Computed values

[PET-OMAD-S (machine-learned potential)] intermetallic Sc4RuIr3 (Im-3m): coefficient of linear expansion at 300 K averaged over the three principal axes = 8.747 ×10⁻⁶ K⁻¹, heat-capacity-weighted average of the mode Grüneisen parameters at 300 K = 1.752, CP(T = 300 K) = 188.00 J/(mol K), entropy S at T = 298.15 K = 246.96 J/(mol K)
[r2SCAN+rVV10, harmonic] ordered LiW2O4I1.5Br3.5 (P-1): upper bound over lower bound of the lowest forbidden phonon frequency range (DFT-r2SCAN, 1 if there is none) = 1.24, zero-point energy EZP from r2SCAN phonons = 45.7 meV atom⁻¹, vibrational entropy S_vib at 298 K (r2SCAN) = 396 J/(mol K)
[PBEsol+DMFT] vanadium cobalt germanide VCoGe (P6_3/mmc), (0001) biaxial strain, ε = -2.4%: γel = 11.358 mJ/(mol K²)
[r²SCAN] intermetallic Y2Zn7Al (P-4m2): hull distance = 5 meV atom⁻¹, energy of cohesion = 2.60 eV/atom, total DOS at the Fermi energy = 0.43 per eV per atom, bare electronic specific heat coefficient γ = 10.0 mJ/(mol K²), ρ = 6.19 g/cm³